CaCuZn4 [P-6m2] by r2SCAN meta-GGA -> ρ(300 K) for 8 nm × 8 nm wire from r2SCAN 17.5 μΩ-cm